We ran vdW-DF-C09 on Ni4PdCoPt2Si4 [#107] and found that its conventional cell volume is 295.9 Å³ and its number of formula units Z is 2.

We ran r2SCAN+D3(BJ)-ATM on C22H32Se4 [#2] and found that its volume of the conventional unit cell (58 atoms) is 548.6 Å³ and its volume per atom is 9.458 Å³.

When IrGa2 intermetallic [#189] is calculated with SG4, the volume of the conventional unit cell (Z = 3) is 131.9 Å³.

When orthorhombic NiLi2O2 is calculated with DFT-PBEsol, the volume of the unit cell (10 atoms) is 91.56 Å³ and the volume per atom is 9.156 Å³.

When the potassium lithium thallium antimonide KLiTlSb [#160] is calculated with WC, the cell volume V (hexagonal axes, Z = 3) is 376.7 Å³.

We ran r2SCAN+rVV10 on Sc4CSb2 [#139] and found that its unit-cell volume is 290.2 Å³, its number of formula units Z is 2 and its volume per atom is 20.73 Å³.

When the nickel germanide NiGe [#59] is calculated with DFT-HSE06, the conventional cell volume is 51.49 Å³ and the number of formula units Z is 2.

When ordered Ba3Hf0.5Ti1.5O7 [#38] is calculated with MACE-MPA-0+D3(BJ) (machine-learned potential), the unit cell volume (48 atoms) is 707.7 Å³.

When Ti3Cu [Pm-3n] is calculated with LAK, the unit cell volume is 128.5 Å³ and the number of atoms in the cell is 8.

When CSi5 [#21] is calculated with GFN1-xTB (tight binding), the unit-cell volume is 429.1 Å³, the number of atoms in the cell is 24 and the volume per atom is 17.88 Å³.

When SnAlPtRhHf2Li2 [#160] is calculated with DFT-r2SCAN, the unit cell volume (hexagonal axes) is 383.5 Å³ and the number of formula units Z is 3.

We ran DFT (LDA) on the cesium niobium sulfide CsNbS3 [#221] and found that its cell volume is 112.8 Å³ and its number of formula units Z is 1.